Calculated properties

DFT-r2SCAN run on BeZnSe2 (Pmn21), T = 300 K finished: lattice thermal conductivity κL = 18 W/(m·K), lattice thermal conductivity κl in the absence of isotopic disorder = 19 W/(m·K), lattice thermal conductivity at a grain size of 100 nm = 8.1 W/(m·K), lattice thermal diffusivity (D_lat) = 9.8 mm²/s, CV per unit volume = 1.84 MJ/(m³ K), heat-capacity-weighted anharmonic linewidth-to-frequency ratio in percent = 0.66
DFT-r2SCAN run on Y2MgNi2 (Cmmm) finished: formation enthalpy = -0.33 eV per atom
r²SCAN with HSE06 band edges run on Ba3SiO5 (I4/mcm), native oxygen interstitial (remark: further charges may be stable) finished: trap level Et − Ev (0/-2) = 2.69 eV, trap depth Ec − Et (0/-2) = 2.33 eV
DFT-HSE06 run on 2H-MoS2 (P63/mmc), C on S's site next to Ta on Mo's site finished: pair binding energy (EF at the VBM, positive means attraction) = -0.18 eV, pair binding energy (EF at midgap, positive means attraction) = -0.27 eV, pair binding energy (EF at the CBM, positive means attraction) = -0.77 eV, pair binding energy (neutral pair from neutral constituents, positive means attraction) = -0.18 eV
DD-RSH-CAM run on α-cristobalite GeO2 (P41212), Al on Ge's site (remark: further charges may be stable) finished: trap level Et − Ev (0/-1) = 3.65 eV, trap depth Ec − Et (0/-1) = 4.54 eV
r²SCAN+rVV10 run on CrGaTe3 (Pnma) finished: V/N = 29.6 Å^3/atom
r²SCAN+rVV10 with HSE06 band edges run on 1L-SnS/1L-CdPSe3 finished: conduction band offset (SnS relative to CdPSe3) = 0.869 eV
DFT-r2SCAN run on LaFeIn5 (P4/mmm) finished: Vzz at the La nucleus = 0.44 ×10²¹ V/m², asymmetry parameter of the electric field gradient at La = 0.00, absolute value of eQV_zz/h at the lanthanum nucleus = 2.19 MHz, highest NQR transition frequency for La = 0.469 MHz
DFT-r2SCAN run on VK2PN4 (I-4) finished: N 2p PDOS per atom integrated over occupied states = 4.3, occupied N 2p band centre relative to the VBM = -3.24 eV
DFT-r2SCAN run on Ga3AlN4 (Pm) finished: convex hull distance ΔE_hull = 4 meV/atom, E_coh = 4.80 eV per atom, density ρ = 5.45 g/cm^3
r²SCAN+rVV10 run on Ga2BaGeS6 (C2/c) finished: effective mass of holes in the b direction = 0.79 m₀, effective mass of holes normal to the (100) plane = 0.92 m₀, c-axis hole effective mass = 4.4 m₀
DFT-r2SCAN run on GaAuLa4 (P21/m) finished: net magnetic moment μ = 0.11 μB per atom
DFT-r2SCAN run on BaCo2In3 (Cmcm) finished: stiffness coefficient c11 = 92.9 GPa, stiffness coefficient c12 = 40.2 GPa, stiffness coefficient c13 = 40.8 GPa, stiffness coefficient c22 = 105 GPa, stiffness coefficient c23 = 33.4 GPa, stiffness coefficient c33 = 120 GPa
r²SCAN shifted to the HSE06 gap run on AgPO3 (P21/c) finished: photon energy hν at the 1 per micron onset of direct absorption = 4.66 eV, theoretical excess of the optical onset over the energy gap = 0.84 eV, photon energy hν at the 10 per micron onset of direct absorption = 6.31 eV, direct contribution to the absorption coefficient at 589 nm = 0.00 per μm, ideal PCE at 0.5 μm absorber thickness (direct transitions only) = 0.0 %
DFT-r2SCAN run on GdRbP4O12 (P21/c) finished: Vzz at the Rb nucleus = -3.44 ×10²¹ V/m², asymmetry parameter of the electric field gradient at Rb = 0.50, absolute value of eQV_zz/h at the rubidium nucleus = 11.1 MHz, highest NQR transition frequency for Rb = 5.77 MHz, Vzz at the Gd nucleus = 10.4 ×10²¹ V/m², asymmetry parameter of the electric field gradient at Gd = 0.89
r²SCAN+rVV10 run on RaBaCe2As4 (Imma), temperature: 300 finished: phonon thermal conductivity along the c axis at 300 K from r2SCAN Boltzmann transport calculations = 3.89 W/(m·K)
DFT-r2SCAN run on ordered Mg0.4Cd0.6S (I-4m2), in the Mg2Cd3Se5 lattice finished: bulk modulus B = 32 GPa
r²SCAN+U run on NiMgP2O7 (P-1) finished: mean vibrational wavenumber of the Mg sublattice = 311 cm^-1, mean vibrational wavenumber of the Ni sublattice = 209 cm^-1, mean vibrational wavenumber of the P sublattice = 652 cm^-1, mean vibrational wavenumber of the O sublattice = 536 cm^-1
DFT-r2SCAN run on In6Pd6Ca (C2/m), neutral vacancy on the palladium sublattice (site 2 of 2), 26-atom supercell, referenced to the pure elements finished: ΔEf = 1.52 eV
DFT-r2SCAN run on AlMnCa2Se5 (Cmc21) finished: manganese site moment = 4.01 Bohr magnetons
DFT-r2SCAN run on AlZnAg3Mg (Cmcm) finished: Vzz at the Mg nucleus = 0.22 ×10²¹ V/m², asymmetry parameter of the electric field gradient at Mg = 0.18, absolute value of eQV_zz/h at the magnesium nucleus = 1.06 MHz, highest NQR transition frequency for Mg = 0.316 MHz, Vzz at the Zn nucleus = -0.76 ×10²¹ V/m², asymmetry parameter of the electric field gradient at Zn = 0.47
DFT-r2SCAN run on BaCa(SeO4)2 (R-3) finished: Vzz at the Ba nucleus = -0.99 ×10²¹ V/m², asymmetry parameter of the electric field gradient at Ba = 0.00, absolute value of eQV_zz/h at the barium nucleus = 5.64 MHz, highest NQR transition frequency for Ba = 2.82 MHz, Vzz at the Ca nucleus = -0.84 ×10²¹ V/m², asymmetry parameter of the electric field gradient at Ca = 0.00
a learned potential, on a structure that the potential relaxed and DFT didn't run on RhSrLiH6 (P3m1) finished: MLIP-relaxed volume (no DFT relaxation) = 13.10 Å^3/atom, formation energy from a machine-learning potential on its own relaxed structure without DFT relaxation = -0.427 eV per atom, MLIP energy above competing phases (MLIP-relaxed structure, no DFT relaxation) = 80 meV/atom
DFT-PBEsol run on Pt6CrSb (P4/mmm), neutral vacancy on the platinum sublattice (next to 8 Pt and 4 Sb), supercell of 32 atoms finished: N(E) within ~0.4 eV of EF = 0.940 states/eV per atom, spin polarization near the Fermi level = 46.46 %, net magnetic moment of the simulation cell (spin only) = 13.57 Bohr magnetons, maximum atom-resolved spin moment = 2.946 Bohr magnetons
r²SCAN+U+rVV10 run on Fr3FeCl5 (I4/mcm) finished: Vzz at the Fe nucleus = 19.4 ×10²¹ V/m², asymmetry parameter of the electric field gradient at Fe = 0.00
r²SCAN+rVV10 with HSE06 band edges run on Fm-3m PaAs(100) on F-43m BN(100) (remark: this method failed a lab check: a barrier's change between two metals on one substrate) finished: electron barrier height = 2.69 eV, hole barrier height = 3.11 eV
DFT-r2SCAN run on double perovskite OsSm2LiO6, (011) slab, outermost layer a half layer of Li, subsurface O, from the bulk band edges (remark: 4f levels left out) finished: CBM depth below vacuum = 2.64 eV
r²SCAN+rVV10 with HSE06 band edges run on C6H4CsNO3 (P21/c), N vacancy finished: trap level Et − Ev (+1/0) = 1.16 eV, trap depth Ec − Et (+1/0) = 2.62 eV, trap level Et − Ev (0/-1) = 2.77 eV, trap depth Ec − Et (0/-1) = 1.01 eV
DFT-r2SCAN run on BaY2MgO5 (Immm), at 300 K finished: median mean free path of heat carriers = 5.9 nm, thermal-conductivity-weighted median phonon group velocity = 3.0 km s⁻¹, median lifetime of heat-carrying phonons = 2.8 ps
HSE06 with spin–orbit coupling run on anticotunnite Na2S, n-type carriers finished: peak relaxation-time-normalized power factor at 300 K = 2.1 ×10¹⁰ W/(m K² s), peak relaxation-time-normalized power factor at 600 K = 5.9 ×10¹⁰ W/(m K² s), peak relaxation-time-normalized power factor at 900 K = 11 ×10¹⁰ W/(m K² s)
r²SCAN+rVV10 run on beta-GaS finished: root-mean-square displacement of gallium along the c axis at 298 K = 0.111 Å, rms displacement of Ga perpendicular to c at 298 K = 0.101 Å, root-mean-square displacement of sulfur along the c axis at 298 K = 0.119 Å, rms displacement of S perpendicular to c at 298 K = 0.094 Å
DFT-r2SCAN run on ZnRuLa4 (F-43m) finished: spectral reflectance R(λ) at 450 nm = 57 %, spectral reflectance R(λ) at 550 nm = 61 %, spectral reflectance R(λ) at 633 nm = 64 %, spectral reflectance R(λ) at 650 nm = 64 %